DFT results

anti-Ruddlesden-Popper Ba$_4$Sb$_2$O (I4/mmm, No. 139), p-type conduction by r2SCAN with spin–orbit coupling (remark: The undoped crystal's own electrons and holes change the coefficient by 10 μV/K or more up to 10¹⁸ per cm³ at 900 K, and the second set's often at heavier doping and lower temperature too. Those values hang on the gap, and on giving electrons and holes the same relaxation time. r2SCAN usually makes a gap too narrow. HSE06 gives these bands a gap of 0.95 eV) -> Seebeck coefficient at 600 K (doping 1e+18 per cm³) 497 μV/K, Seebeck coefficient at 600 K (doping 1e+19 per cm³) 303 μV/K, Seebeck coefficient at 600 K (doping 1e+20 per cm³) 136 μV/K, Seebeck coefficient at 600 K (doping 1e+21 per cm³) 62 μV/K